Crystal  Space group  Case  experimental value  Theory  Remark  Result
copper gallium telluride (CuGaTe2)  R3m  -  CuGaTe2 (I-42d): cohesive energy = 3.239 eV per atom (heat of atomization), formation enthalpy = -168.2 kJ/mol; CuGaTe2 (chalcopyrite, I-42d): density = 5.99 g/cm³  r²SCAN+rVV10  -  energy above hull 61 meV/atom; cohesive energy 3.30 eV/atom; states at Fermi level 0.14 per eV per atom; unenhanced Sommerfeld coefficient 1.32 mJ/(mol K²); density 5.96 g/cm³; formation energy with spin-orbit coupling -0.252 eV/atom
amorphous Fe60Ge40  -  -  -  r2SCAN  a learned potential made the glass; some cells are partly ordered  vibrational entropy at 300 K 4.04 k_B per atom; zero-point energy 31.7 meV/atom
Ba3Co4Ga4  I-42m  -  -  r2SCAN  -  energy above hull 229 meV/atom; cohesive energy 3.41 eV/atom; states at Fermi level 0.60 per eV per atom; unenhanced Sommerfeld coefficient 15.5 mJ/(mol K²); density 6.44 g/cm³
amorphous Zr–Ca (54 at.% Zr and 46 at.% Ca)  -  -  -  r2SCAN  a learned potential made the glass; the alloy has partly unmixed  states at Fermi level 1.1 per eV per atom; bare Sommerfeld coefficient 3.2 ×10⁻⁴ k_B/K per atom
Cs2Cu3CoF12  C2/m  -  -  r²SCAN+U  -  states at Fermi level 0.05 per eV per atom; unenhanced Sommerfeld coefficient 2.3 mJ/(mol K²); density 4.57 g/cm³
Na2ThPuSe4  P2/m  -  -  r²SCAN+rVV10  -  energy above hull 37 meV/atom; cohesive energy 4.65 eV/atom; states at Fermi level 0.29 per eV per atom; unenhanced Sommerfeld coefficient 5.44 mJ/(mol K²); density 6.53 g/cm³; formation energy with spin-orbit coupling -1.740 eV/atom
Hf2Ir2CoNiGa2  P-4m2  -  -  PBEsol+DMFT  -  electronic heat capacity coefficient γ 24.696 mJ/(mol K²)
HfZr12Bi3  Pmmm  -  -  r2SCAN  -  energy above hull 41 meV/atom; cohesive energy 5.30 eV/atom; states at Fermi level 1.21 per eV per atom; unenhanced Sommerfeld coefficient 45.8 mJ/(mol K²); density 8.54 g/cm³; formation energy with spin-orbit coupling -0.185 eV/atom
CeAm2Po3  Immm  -  -  r²SCAN+rVV10  -  cohesive energy 4.20 eV/atom; states at Fermi level 0.62 per eV per atom; unenhanced Sommerfeld coefficient 8.76 mJ/(mol K²); density 9.74 g/cm³; formation energy with spin-orbit coupling -1.213 eV/atom
γ-titanium monohydride (TiH)  P42/mmc  -  -  r2SCAN  -  vibrational entropy (50 K) 1.4 J/(mol K); vibrational entropy (100 K) 7.4 J/(mol K); vibrational entropy (200 K) 19.4 J/(mol K); vibrational entropy (298 K) 28.6 J/(mol K); vibrational entropy (600 K) 49.2 J/(mol K); vibrational entropy (1000 K) 69.6 J/(mol K)
TaNbS4  C2/m  -  -  PBEsol+DMFT  -  electronic heat capacity coefficient γ 11.070 mJ/(mol K²)
Ti4CuSnN2  P-6m2  -  -  r2SCAN  -  energy above hull 96 meV/atom; cohesive energy 5.50 eV/atom; states at Fermi level 0.35 per eV per atom; unenhanced Sommerfeld coefficient 6.72 mJ/(mol K²); density 6.28 g/cm³; formation energy with spin-orbit coupling -1.069 eV/atom
Y3ScSi3  Pmc21  -  -  PET-OMat, harmonic, at constant volume, on a structure that the potential relaxed and DFT didn't  -  harmonic heat capacity at 298 K by a learned potential 161.7 J/(mol K)
Nb2CoSi2  C2/m  -  -  PBEsol+DMFT  -  electronic heat capacity coefficient γ 6.300 mJ/(mol K²)
Ti5MoMn6  Immm  (001) face, d_slab = 12.5 Å  -  PBEsol+DMFT  -  electronic heat capacity coefficient γ 54.08 mJ/(mol K²)
WNi2Pt2  C2/m  -  -  r2SCAN  -  energy above hull 14 meV/atom; cohesive energy 5.94 eV/atom; states at Fermi level 0.67 per eV per atom; unenhanced Sommerfeld coefficient 7.90 mJ/(mol K²); density 17.13 g/cm³; formation energy with spin-orbit coupling -0.203 eV/atom
PrAuIn  P-62m  -  -  r2SCAN  4f levels left out  energy above hull 0.0 meV/atom; states at Fermi level 0.48 per eV per atom; unenhanced Sommerfeld coefficient 3.39 mJ/(mol K²); density 10.13 g/cm³; formation energy with spin-orbit coupling -0.844 eV/atom
MoRu2  I4/mmm  -  -  PBEsol+DMFT  -  electronic heat capacity coefficient γ 11.838 mJ/(mol K²)
Hf2Nb4C3P3  C2/c  -  -  r2SCAN  -  energy above hull 18 meV/atom; cohesive energy 6.98 eV/atom; states at Fermi level 0.25 per eV per atom; unenhanced Sommerfeld coefficient 7.2 mJ/(mol K²); density 8.43 g/cm³; formation energy with spin-orbit coupling -1.022 eV/atom
CaY2Au2  P4/mbm  -  -  r2SCAN  -  energy above hull 40 meV/atom; cohesive energy 4.18 eV/atom; states at Fermi level 0.97 per eV per atom; unenhanced Sommerfeld coefficient 11.45 mJ/(mol K²); density 7.87 g/cm³; formation energy with spin-orbit coupling -0.784 eV/atom
Sr2CuRhO6  I4/m  -  -  r2SCAN  -  energy above hull 25 meV/atom; cohesive energy 4.73 eV/atom; states at Fermi level 0.21 per eV per atom; unenhanced Sommerfeld coefficient 4.9 mJ/(mol K²); density 6.08 g/cm³
Mg5Rh4In  P4/mmm  -  -  r2SCAN  -  energy above hull 68 meV/atom; cohesive energy 3.70 eV/atom; states at Fermi level 0.41 per eV per atom; unenhanced Sommerfeld coefficient 9.6 mJ/(mol K²); density 6.68 g/cm³
YMg2Au4Sn  R-3m  -  -  r2SCAN  -  energy above hull 128 meV/atom; cohesive energy 3.63 eV/atom; states at Fermi level 0.34 per eV per atom; unenhanced Sommerfeld coefficient 6.40 mJ/(mol K²); density 10.65 g/cm³; formation energy with spin-orbit coupling -0.572 eV/atom
TiIrGe  F-43m  -  -  PBEsol+DMFT  -  electronic heat capacity coefficient γ 12.612 mJ/(mol K²)
ordered Mg0.5Zn0.5V2O5  Amm2  -  -  r²SCAN+U  -  isochoric heat capacity (50 K) 20.0 J/(mol K); isochoric heat capacity (100 K) 56.8 J/(mol K); isochoric heat capacity (200 K) 113.6 J/(mol K); isochoric heat capacity (298 K) 145.6 J/(mol K); isochoric heat capacity (600 K) 181.6 J/(mol K); isochoric heat capacity (1000 K) 192.0 J/(mol K)
diamond-cubic Ge  Fd-3m  -  heat capacity = 23.4 J/(mol K) (293 K, listed as c_v)  r²SCAN, harmonic, at constant volume  -  harmonic heat capacity at 298 K by r2SCAN 23.0 J/(mol K)
Y2CuSi  P21/m  -  -  r2SCAN  -  energy above hull 17 meV/atom; cohesive energy 4.79 eV/atom; states at Fermi level 0.51 per eV per atom; unenhanced Sommerfeld coefficient 4.80 mJ/(mol K²); density 5.08 g/cm³
RbK6Li5Ba5Zn6GeF36  Cm  -  -  r²SCAN, harmonic, at constant volume  -  harmonic heat capacity at 298 K by r2SCAN 1344 J/(mol K)
SrLaCoH6  F-43m  -  -  PBEsol+DMFT  -  electronic heat capacity coefficient γ 24.534 mJ/(mol K²)
Co5RhPt6  Immm  -  -  r2SCAN  -  energy above hull 0.0 meV/atom; cohesive energy 5.39 eV/atom; states at Fermi level 0.50 per eV per atom; unenhanced Sommerfeld coefficient 14.3 mJ/(mol K²); density 15.85 g/cm³; formation energy with spin-orbit coupling -0.118 eV/atom
amorphous HfLaOx (Hf:La = 79:21)  -  -  -  r²SCAN+rVV10  a learned potential made the glass  vibrational entropy at 300 K 2.60 k_B per atom; zero-point energy 63.9 meV/atom
ScHfInGa  P4mm  -  -  r2SCAN  -  energy above hull 108 meV/atom; cohesive energy 4.38 eV/atom; states at Fermi level 0.68 per eV per atom; unenhanced Sommerfeld coefficient 6.40 mJ/(mol K²); density 8.47 g/cm³; formation energy with spin-orbit coupling -0.474 eV/atom